Taᵢ in ZnTa₂O₆ in Pbcn was studied in r2SCAN with HSE06 band edges (remark: further charges may be stable), where its (0/+) level relative to the valence band maximum equals 4.26 eV, its (0/+) level's depth below the conduction band minimum equals 0.39 eV, its (-/0) level relative to the valence band maximum equals 4.34 eV and its (-/0) level's depth below the conduction band minimum equals 0.31 eV.
Within r2SCAN with HSE06 band edges, V(O) in larnite (Ca₂SiO₄) (on the 4e position, fractional coordinates 0.15, 0.17, 0.14) is found to have a (0/2+) level relative to the valence band maximum of 3.70 eV, a (0/2+) level's depth below the conduction band minimum of 2.94 eV, a (-/0) level relative to the valence band maximum of 6.14 eV and a (-/0) level's depth below the conduction band minimum of 0.50 eV.
Se on Zn's site in Zn3BeSe4 in I-42m (site 4d at 0 0.5 0.25) was studied in HSE06 (remark: further charges may be stable), where its (+/2+) level relative to the valence band maximum equals 0.23 eV, its (+/2+) level's depth below the conduction band minimum equals 2.75 eV, its (0/+) level relative to the valence band maximum equals 0.63 eV, its (0/+) level's depth below the conduction band minimum equals 2.34 eV, its (2-/0) level relative to the valence band maximum equals 2.02 eV and its (2-/0) level's depth below the conduction band minimum equals 0.95 eV.
Within r2SCAN with HSE06 band edges, Si vacancy in BaZn2Si2O7 in Cmcm is found to have a (+/2+) level relative to the valence band maximum of 0.87 eV, a (+/2+) level's depth below the conduction band minimum of 4.40 eV, a (0/+) level relative to the valence band maximum of 1.84 eV, a (0/+) level's depth below the conduction band minimum of 3.43 eV, a (-/0) level relative to the valence band maximum of 2.63 eV and a (-/0) level's depth below the conduction band minimum of 2.64 eV.
Within r2SCAN+rVV10 with HSE06 band edges, Te(Cd) in CdBeTe₂ in I4̄2d is found to have a (2-/-) level relative to the valence band maximum of 1.91 eV and a (2-/-) level's depth below the conduction band minimum of 0.82 eV.
Within r2SCAN+rVV10 with HSE06 band edges, Au(K) in KAuSe in Cmcm is found to have a (2-/0) level relative to the valence band maximum of 2.18 eV and a (2-/0) level's depth below the conduction band minimum of 0.56 eV.
Oᵢ in zircon-type ScAsO₄ was studied in r2SCAN with HSE06 band edges (remark: further charges may be stable), where its (2+/3+) level relative to the valence band maximum equals 0.20 eV, its (2+/3+) level's depth below the conduction band minimum equals 5.80 eV, its (+/2+) level relative to the valence band maximum equals 1.34 eV, its (+/2+) level's depth below the conduction band minimum equals 4.66 eV, its (0/+) level relative to the valence band maximum equals 1.48 eV and its (0/+) level's depth below the conduction band minimum equals 4.52 eV.
Li on Mg's site in Mg3ZnS4 in P-43m was studied in HSE06, where its (-/+) level relative to the valence band maximum equals 0.76 eV and its (-/+) level's depth below the conduction band minimum equals 3.34 eV.